NiZr2Se4 (space group Cm) by r2SCAN → states at the Fermi level 0.036 per eV per atom